First-principles data

compound, symmetry, method, remark, heat of formation [eV atom⁻¹], measured
Cr3B4, Immm, RPBE, -, -0.4, "formation enthalpy -281.2 kJ/mol (orthorhombic, 298 K)"
L12 PdCu3, -, DFT (PBEsol), -, -0.1, -
lithium iridium bismuth oxide (LiIrBi2O6), R3, TM, -, -1.3, -
LuSc2Sn3O6, C2/m, rVV10, doubtful: it includes the strain energy of another functional's geometry, -2.6, -